| compound | space group | case | functional | remark | result |
|---|---|---|---|---|---|
| SnZnAu₂S₃Se | P1 | - | PBEsol | doubtful | ⟨ε_∞⟩ 10.93; zero-frequency electronic refractive index (directional average) 3.306 |
| Zn₂Li₃SbO₆ | C2/m | holes | r²SCAN with spin–orbit coupling | - | Seebeck coefficient S at T = 300 K and doping concentration 1e+18 cm⁻³ 723 uV/K; Seebeck coefficient S at T = 300 K and doping concentration 1e+19 cm⁻³ 526 uV/K; Seebeck coefficient S at T = 300 K and doping concentration 1e+20 cm⁻³ 332 uV/K; Seebeck coefficient S at T = 300 K and doping concentration 1e+21 cm⁻³ 166 uV/K |
| SrMgSn | Pnma | (001) surface, 8.7 Å film | r²SCAN | - | surface ionization energy 2.51 eV |
| Sn₂CdO₂Br₂ | C2/m | - | r²SCAN+rVV10 | - | electron affinity of an isolated layer 3.28 eV; layer height h from lowest to highest nucleus 3.99 Å; bulk interlayer spacing 6.71 Å; min. interlayer contact length 3.92 Å |
| Pb₆Te₅ | C2/m | - | r²SCAN+rVV10 | - | elastic shear modulus 15 GPa; Young's modulus E 38 GPa |
| SnAgNd | P6₃mc | - | HSE06 | 4f levels left out | calculated energy gap 0.00 eV |
| Co2Rh3Pt4 | C2/m | - | r²SCAN | - | volume magnetization μ_0M 0.78 T; spin polarisation at the Fermi level -13 % |
| Zn₅NiTi | P4/mmm | +0.8% (001) biaxial strain | r²SCAN | - | density of electronic states g(E) within roughly 0.2 eV on either side of the Fermi level 0.412 states/eV per atom; mean in-plane stress σ_∥ (positive = tensile) 0.529 GPa |
| Mn(H₂PO₄)₂·2H₂O | P2₁/c | - | r²SCAN+U+rVV10 | - | average spin moment m_s per Mn site including the moments it induces 5 Bohr magnetons |
| Sn₂Au₄CuSr | R-3m | - | r²SCAN | - | formation energy -0.32 eV per atom |
| Pt₄Pd₂Y₂P | I4/mmm | - | r²SCAN | - | density of states at the Fermi energy 0.43 per eV per atom |
| ZnAuMn | P-62m | - | r²SCAN | - | Mn atomic magnetic moment μ(Mn) 4.10 Bohr magnetons; Zn atomic magnetic moment μ(Zn) -0.07 Bohr magnetons |